compound  space group  system  theory  remark  substitution energy [eV]
magnesium dicarbide (MgC₂)  P4₂/mnm  Cd substitutional on Mg (CdMg), 1 in every 16 substituted  PET-MAD-S 1.6 (machine-learned potential)  -  2.12
Ag2HgSnS2Te2  Fmm2  Au substituting for Ag, 1 in 8  MACE-MPA-0+D3(BJ) (machine-learned potential)  doubtful: it relaxed to a cell whose proportions differ from the given one's by over 8%  0.27
Ag12Ga3Sn  P4/mmm  Si substituting for Ga (site 2 of 2), 1 in 6  DFT (LDA)  doubtful: it includes the strain energy of another functional's geometry  0.65
Pd₂In₃  P-3m1  Pb substitutional on In (PbIn) (6-fold site), 1 in every 18 substituted  DFT-HSE06  -  0.86